Computed values

| formula | symmetry | theory | density of states at the Fermi energy including spin-orbit interaction [per eV per atom] |
|---|---|---|---|
| Pd8PtAl2 | C2/m | r2SCAN | 0.57 |